{"compound": "2H delafossite CuInO2", "method": "HSE06+SOC", "ni(900 K) [per cm³]": 6.7e+15}